Calculated properties

- cubic CaSr$_3$O$_4$ (Pm$\bar{3}$m): hybrid DFT (HSE06) cell volume V 131.6 Å³, number of formula units Z 1